Computed values

1. AgIn₂AlSb₂Te₂ in P4̄m2, No. 115: r2SCAN+rVV10 unit cell volume (Z = 1) 261.0 Å³
2. Li2Mo2O5(SeO3)2 in Pmn21: revPBE+D3 unit cell volume (Z = 12) 2674 Å³, volume per atom 13.11 Å³
3. RbLi₂Br₃ in Immm, No. 71: DFT-PBEsol unit cell volume 320.5 Å³, number of formula units Z 2
4. Cs₅MnO₄ in P1̄, No. 2: DFT-r2SCAN unit cell volume (Z = 2) 549.6 Å³